Simulation summary

Crystal; Space group; System; Method; Remark; Result
B2TeSeS2; P-1; -; r2SCAN+D3(BJ); doubtful; electron effective mass m* 1.34 mₑ
Y4IrGa3; Pmm2; -; DFT-r2SCAN; -; "Y 4d electron count per atom (filled states) 1.9; centroid of the occupied Y 4d PDOS (E_F = 0) -1.85 eV; Ir 5d electron count per atom (filled states) 8.1; centroid of the occupied Ir 5d PDOS (E_F = 0) -2.59 eV; Ga 4s electron count per atom (filled states) 1.1; centroid of the occupied Ga 4s PDOS (E_F = 0) -6.44 eV"
TaPdAu4; C2/m; -; DFT-r2SCAN; -; "closest Au–Au contact distance 2.77 angstrom; nearest-neighbour Pd–Au distance 2.83 angstrom; nearest-neighbour Ta–Au distance 2.85 angstrom"
PuSnAsO; R-3m; -; r2SCAN+rVV10; -; formation energy from the elements -1.73 eV per atom
La₄RhO₇; C2/m; -; DFT-r2SCAN; -; "second-order elastic constant C11 235 GPa; second-order elastic constant C12 122 GPa; second-order elastic constant C13 87.2 GPa; second-order elastic constant C22 268 GPa; second-order elastic constant C23 71.4 GPa; second-order elastic constant C33 145 GPa"
Zn₂Hg₄STe₅; P3m1; -; AM05; doubtful: it includes the strain energy of another functional's geometry; formation energy from the elements -0.22 eV per atom
Li₂B₃O₄F₃; P2₁2₁2₁; -; DFT-HSE06; -; "high-frequency relative permittivity 1.99; refraction index 1.41; n_max − n_min 0.077; normal-incidence reflectance below the band gap 0.029; optical polarizability 7.70 Å³ per formula unit"
LaYPd₆; P4/mmm; v_{Y}× defect, 32-atom simulation cell; DFT-r2SCAN; -; N(E) within ~0.4 eV of E_F 0.605 states/eV per atom